Computed values

1. hexagonal NiMn3 (space group P6_3/mmc): r2SCAN lowest energy change on exchanging the positions of two dissimilar atoms 0.56 eV
2. monoclinic Pa2N3Cl (space group C2/m), T/K = 600: r2SCAN+rVV10 lattice thermal conductivity along the a axis within a single 100 nm grain 0.52 W m-1 K-1, κ_L along b in a single 100 nm grain 4.0 W m-1 K-1, κ_L along c in a single 100 nm grain 2.9 W m-1 K-1